Task: estimate the DFT-r2SCAN result for monoclinic BaZnIrO5 [C2/c, no. 15].
Answer: field gradient Vzz (Ba) 17.2 ×10²¹ V/m², field gradient's asymmetry (Ba) 0.48, quadrupole coupling size (Ba) 98.1 MHz, highest NQR line (Ba) 50.9 MHz, field gradient Vzz (Zn) 2.71 ×10²¹ V/m² and field gradient's asymmetry (Zn) 0.39

Q: What does DFT-r2SCAN give for orthorhombic Y2Ni5Si3 [Ibam, no. 72]?
A: The field gradient Vzz (Y) is 0.98 ×10²¹ V/m² and the field gradient's asymmetry (Y) is 0.58.